Computed values

r2SCAN gives RhIr2 (I4/mmm) a shear modulus of 214 GPa, a Young's modulus of 531 GPa, a Poisson ratio of 0.24, a density of 19.2 g/cm³, a hydrostatic bulk modulus of 345 GPa and a universal anisotropy index of 0.17.